Simulation summary

Compound	Space group	Theory	avg. Bader vol. (K) [Å³]	avg. Bader vol. (Sr) [Å³]	avg. Bader vol. (Bi) [Å³]	avg. Bader vol. (F) [Å³]
KSr2BiF8	I4/mmm, no. 139	r²SCAN	17.6	16.6	16.7	15.5